Simulation summary

At the r2SCAN meta-GGA level, Hf5NiSb3 (space group P63/mcm) shows an electrons per atom (filled shells, Hf 5d) of 3.3, a band centre from the Fermi level (filled shells, Hf 5d) of -2.33 eV, an electrons per atom (filled shells, Ni 3d) of 8.8, a band centre from the Fermi level (filled shells, Ni 3d) of -2.19 eV, an electrons per atom (filled shells, Sb 5s) of 1.4 and a band centre from the Fermi level (filled shells, Sb 5s) of -10.60 eV.